- Cd4ZnO5 (R3m), electrons: r²SCAN with spin–orbit coupling (remark: The undoped crystal's own electrons and holes change the coefficient by 10 μV/K or more up to 10¹⁸ per cm³ at 300 K, up to 10¹⁹ at 600 K and up to 10¹⁹ at 900 K, and the second set's often at heavier doping and lower temperature too. Those values hang on the gap, and on giving electrons and holes the same relaxation time. r2SCAN usually makes a gap too narrow) highest power factor over relaxation time (with a coefficient of at least 100 microvolt per K, 600 K) 2.7 ×10¹⁰ W/(m K² s), highest power factor over relaxation time (with a coefficient of at least 100 microvolt per K, 900 K) 5.3 ×10¹⁰ W/(m K² s)